First-principles data

When MgAl38SiSb40 [P-42m] is calculated with a learned potential, quasi-harmonic to first order, on a structure that the potential relaxed and DFT didn't, the MLIP-predicted c-axis CTE at 300 K is 3.4 ×10⁻⁶ K⁻¹.